Calculated properties

r²SCAN+U predicts that triclinic Co1 Mn3 Ni2 O24 P6 (space group P1) has an electron mass (at 3° from [11−1]) of 4.6 m_e and an electron mass (at 4° from [1−11]) of 7.5 m_e.

r²SCAN+rVV10 gives monoclinic Ho1 K3 Sm2 Te6 (space group C2/m) an electron mass (along b) of 0.41 m_e, an electron mass (along a) of 0.41 m_e and an electron mass (normal to the ab plane) of 0.73 m_e.